Simulation summary

crystal & symmetry & method & bulk modulus B$_0$ [GPa] \\
\hline
orthorhombic Sr$_2$Pd$_5$Zn$_5$ & Pmmm, #47 & r²SCAN & 94 \\
rhombohedral TlSmS$_2$ & R$\bar{3}$m, #166 & r²SCAN+rVV10 & 51 \\
tetragonal CsRbIn$_2$O$_4$ & I$\bar{4}$, #82 & GGA-PBEsol & 47 \\
orthorhombic Y$_3$GeS$_2$ & Immm, #71 & r²SCAN & 84 \\
orthorhombic DyVB$_4$ & Pbam, #55 & r²SCAN & 217 \\
hexagonal KZnBe$_3$F$_9$ & P$\bar{6}$c2, #188 & r²SCAN+rVV10 & 56 \\
trigonal Rb$_2$Hg$_7$ & P$\bar{3}$m1, #164 & r²SCAN & 17 \\
orthorhombic Nb$_5$VCoCu & Pmm2, #25 & PET-OMat-S (machine-learned potential) & 167 \\
trigonal CoTe$_2$ & P$\bar{3}$m1, #164 & r²SCAN+rVV10 & 54 \\
tetragonal SrTiN$_2$ & P4/nmm, #129 & r²SCAN+rVV10 & 134 \\
orthorhombic ordered W$_{0.5}$Mo$_{0.5}$O$_2$ & Cmmm, #65 & GGA-PBEsol & 299 \\
cubic Bi$_{12}$TiO$_{20}$ & I23, #197 & HSE06+D3 & 68 \\
orthorhombic TiWB$_3$ & Cmcm, #63 & r²SCAN & 305 \\
hexagonal WRh$_3$ & P6$_3$/mmc, #194 & r²SCAN & 313 \\
Ba3Sr5S8 & Amm2 & MACE-MPA-0 (machine-learned potential) & 43 \\
tetragonal YRhIn$_5$ & P4/mmm, #123 & r²SCAN & 79 \\
W5B2C3 & P-6m2 & r²SCAN & 358 \\
C22H32S4 & P-1 & rVV10 & 14 \\
monoclinic SrAu$_2$In$_5$ & C2/m, #12 & GGA-PBEsol & 59 \\
Cu2Ag3Au3 & Immm & r²SCAN & 132 \\
monoclinic Cs$_2$GeSe$_3$ & C2/m, #12 & r²SCAN+rVV10 & 15 \\
tetragonal Zn$_2$GeS$_4$ & I$\bar{4}$2m, #121 & r²SCAN & 48 \\
hexagonal Pd$_6$BiSb$_2$ & P$\bar{6}$2m, #189 & r²SCAN & 128 \\
CsTaMoReTe3 & P21/m & r²SCAN & 27 \\